r2SCAN+rVV10 run on TiVS₂Te₂ (space group P6̄m2, hexagonal) finished: unit cell volume (Z = 1) = 134.3 Å³, volume per atom = 22.39 Å³
B3LYP run on LiCuZrTe3 (space group Pnma) finished: unit cell volume = 706.8 Å³, number of atoms in the cell = 24
HSE06 run on D03 Fe₃Al finished: unit cell volume = 203.6 Å³, number of atoms in the cell = 16
PBEsol run on Ti₂ZrC (space group P6₃/mmc, hexagonal) finished: unit cell volume = 121.2 Å³, number of formula units Z = 2
PBEsol run on LaIrSbO6 (space group P312) finished: unit cell volume = 124.7 Å³, number of formula units Z = 1
PET-MAD-S 1.6 (machine-learned potential) run on BaCaBi (space group P4/nmm, tetragonal) finished: unit cell volume (6 atoms) = 231.3 Å³
r2SCAN run on Mg₃Zr₂O₇ (space group I4/mmm, tetragonal) finished: unit cell volume (24 atoms) = 316.6 Å³
HSE06 run on CaScAl₃O₇ (space group P2₁/c, monoclinic) finished: unit cell volume = 647.5 Å³, number of formula units Z = 4